First-principles data

Crystal  Space group  System  Theory  Remark  Result
Mn3MoO6  R-3  -  TASK  -  hole mass (harmonic mean over directions) 1.644 m_e; largest spin moment on one atom 4.525 μB; median energy of the optical transitions 1.486 eV
CaAg2Te2  P-3m1  -  WC  -  hole mass (harmonic mean over directions) 0.223 m_e; elastic constant C11 70.85 GPa; elastic constant C12 52.90 GPa; elastic constant C13 41.08 GPa; elastic constant C33 75.68 GPa
YCO  C2/m  -  optPBE-vdW  -  hole mass (harmonic mean over directions) 2.214 m_e
BaKSb  P6_3/mmc  -  TPSS  -  hole mass (harmonic mean over directions) 0.179 m_e
LiTiRhGe  F-43m  -  GGA-PBEsol  doubtful  hole mass (harmonic mean over directions) 1.054 m_e
InSeI  P3m1  on the lattice of InSeBr  optB88-vdW  -  hole mass (harmonic mean over directions) 0.540 m_e
In4SiS4  Cc  -  GGA-PBEsol  -  hole mass (harmonic mean over directions) 0.271 m_e
Hg4Mg2Se3S3  P1  -  r²SCAN  -  hole mass (harmonic mean over directions) 0.226 m_e; highest zone-centre vibration of the computed cell 342.3 cm⁻¹; energy of mixing from MgHg2S3 and MgHg2Se3 in the Imm2 structure -3.555 meV/atom